First-principles data

| crystal | space group | functional | remark | result |
|---|---|---|---|---|
| C3TaTi3 | Cmcm | DFT-HSE06 | - | unit cell volume 320.9 Å³; number of formula units Z 4 |
| Cs2CdGe3Se8 | P212121 | vdW-DF2 | - | unit cell volume 1971 Å³; number of formula units Z 4 |
| Al3InS2Si2 | C2 | DFT-r2SCAN | - | unit cell volume 366.7 Å³; number of formula units Z 2 |
| BST 50/50 | Fm-3m | B3LYP | - | unit cell volume (40 atoms) 502.4 Å³ |
| Al2GaN4Sc | P4/mmm | PET-OMat-S (machine-learned potential) | - | unit cell volume 77.41 Å³; number of formula units Z 1 |
| RuSiSr | P4/nmm | DFT-r2SCAN | - | unit cell volume 153.1 Å³; number of formula units Z 2 |
| MgFeSn4 | I4/mcm | DFT-r2SCAN | - | unit cell volume 531.1 Å³; number of formula units Z 4 |
| As2O9V3 | P4bm | r²SCAN+U+rVV10 | - | unit cell volume 342.2 Å³; number of formula units Z 2 |
| Sc3CoRuNi | I4/mmm | DFT-HSE06 | doubtful: a missing or small moment may come from starting with too little spin, or none | unit cell volume 375.1 Å³; number of atoms in the cell 24 |
| Sr2GeSe4 | Ama2 | DFT-r2SCAN | - | unit cell volume (28 atoms) 824.3 Å³ |
| Hf2RuSi2 | Immm | SevenNet-0 (machine-learned potential) | - | unit cell volume (Z = 2) 165.0 Å³; volume per atom 16.50 Å³ |
| hcp Sc | P63/mmc | PET-OMat-S (machine-learned potential) | - | unit cell volume 49.34 Å³; number of atoms in the cell 2; volume per atom 24.67 Å³ |
| AlCr6Ge | Pm-3 | DFT-r2SCAN | - | unit cell volume 104.8 Å³; number of formula units Z 1; volume per atom 13.10 Å³ |
| Ag3Bi | Pmmn | MACE-MPA-0 (machine-learned potential) | - | unit cell volume (Z = 2) 171.6 Å³ |
| HfNi10Zr | Pmmm | DFT-r2SCAN | - | unit cell volume 149.0 Å³; number of formula units Z 1 |
| Rb5AgSe3 | P63/mmc | DFT-r2SCAN | - | unit cell volume 787.5 Å³; number of atoms in the cell 18; volume per atom 43.75 Å³ |